DFT results

HSE06 with spin-orbit coupling gives Ga₂BaH₂ (P-3m1, no. 164) an E_inv (HSE06, negative for inverted bands) of 0.18 eV, a HSE06 band gap including spin–orbit coupling of 0.00 eV and a topological bandgap Eg,topo (HSE06) of 0.00 eV.